{"compound": "Ta3GaC2", "space_group": "P63/mmc", "system": "dilute O solute on C's site", "method": "r2SCAN", "remark": "with a chemical potential of -0.97 eV for the replaced atom", "solution enthalpy referenced to the pure solute element [eV]": -2.13}
{"compound": "Ru4Al3B2", "space_group": "P4/mmm", "system": "dilute Ba solute", "method": "r2SCAN", "remark": "it replaces Al; with a chemical potential of -1.45 eV for the replaced atom", "solution enthalpy referenced to the pure solute element [eV]": 4.78}